Calculated properties

Task: estimate the PET-OMat-S (machine-learned potential) result for Cs2SnBr2Cl4 [I4/mmm].
Answer: heat of formation -1.62 eV per atom

Task: estimate the PBE result for NdScSe₃ [Pnma].
Answer: heat of formation -1.81 eV per atom